a dielectric-dependent hybrid+SOC gives the interface of BaxPb1−xTiO3 (x = 0.5) with Sr0.5Pb0.5Zr0.25Sn0.75O3 (substrate: Sr0.5Pb0.5Zr0.25Sn0.75O3(001)) (remark: this method failed a lab check: barrier for electrons) an electron barrier from the first layer into the second of 1.50 eV.
HSE06+SOC gives In0.125Al0.875As0.0625P0.125Sb0.8125/In0.0625Ga0.9375P0.0625Sb0.9375 on GaSb(001) an electron barrier from the first layer into the second of -0.419 eV, a hole barrier from the first layer into the second of -0.457 eV, a calculated first layer's gap of 1.355 eV and a calculated second layer's gap of 0.479 eV.
Experimentally, the interface of Ge with Si has a conduction band offset of 0.16 eV (Si's edge is the higher, average over several interfaces, amorphous or crystalline overlayers, photoemission). Experimentally, the interface of Si with Ge has a valence band offset of 0.4 eV (Ge's edge is the higher, inferred from common Al2O3 conduction band reference, not a direct heterojunction, internal photoemission). HSE06+SOC predicts that the interface of Si with Ge (substrate: Si(110)) has an electron barrier from the first layer into the second of 0.144 eV, a hole barrier from the first layer into the second of -1.09 eV, a calculated first layer's gap of 1.12 eV and a calculated second layer's gap of 0.173 eV.
HSE06+SOC predicts that the interface of Si1−xGex (x = 0.03125) with Si1−xGex (x = 0.3125) (substrate: Si(001)) has an electron barrier from the first layer into the second of 0.092 eV, a hole barrier from the first layer into the second of -0.294 eV, a calculated first layer's gap of 1.097 eV and a calculated second layer's gap of 0.896 eV.
a dielectric-dependent hybrid+SOC predicts that the interface of K0.5Na0.5Nb0.25Sb0.75O3 with KxNa1−xTaO3 (x = 0.5) (substrate: K0.5Na0.5Nb0.25Sb0.75O3(001)) (remark: this method failed a lab check: barrier for electrons) has an electron barrier from the first layer into the second of 0.402 eV.
a dielectric-dependent hybrid+SOC gives LaGa0.5Sc0.5O3/AgTa0.5Nb0.5O3 on LaGa0.5Sc0.5O3(001) (remark: this method failed a lab check: barrier for electrons) an electron barrier from the first layer into the second of -3.132 eV.
HSE06+SOC predicts that the interface of Ge1−xSnx (x = 0.125) with Si0.46875Ge0.4375Sn0.09375 (substrate: Ge0.9Sn0.1(001)) has an electron barrier from the first layer into the second of -0.000457 eV, a hole barrier from the first layer into the second of 0.277 eV, a calculated first layer's gap of 0.280 eV and a calculated second layer's gap of 0.557 eV.
HSE06+SOC gives the interface of GaP1−xSbx (x = 0.8125) with InAs1−xPx (x = 0.5625) (substrate: Al0.0625Ga0.9375Sb(001)) an electron barrier from the first layer into the second of -0.431 eV, a hole barrier from the first layer into the second of 0.615 eV, a calculated first layer's gap of 0.454 eV and a calculated second layer's gap of 0.638 eV.
HSE06+SOC predicts that the interface of In0.6875Al0.3125As0.125Sb0.875 with In0.625Ga0.375As0.4375Sb0.5625 (substrate: In0.5Ga0.5Sb(001)) (remark: a layer has next to no gap) has an electron barrier from the first layer into the second of -0.614 eV, a hole barrier from the first layer into the second of -0.042 eV, a calculated first layer's gap of 0.580 eV and a calculated second layer's gap of -0.076 eV.
HSE06+SOC predicts that In0.3125Al0.6875N/Al0.25Ga0.75N on GaN(0001) has an electron barrier from the first layer into the second of 0.496 eV, a calculated first layer's gap of 2.908 eV and a calculated second layer's gap of 3.683 eV.
HSE06+SOC predicts that the interface of HgxCd1−xTe (x = 0.625) with CdS1−xTex (x = 0.875) (substrate: CdTe(110)) has an electron barrier from the first layer into the second of 0.515 eV, a hole barrier from the first layer into the second of 0.333 eV, a calculated first layer's gap of 0.210 eV and a calculated second layer's gap of 1.058 eV.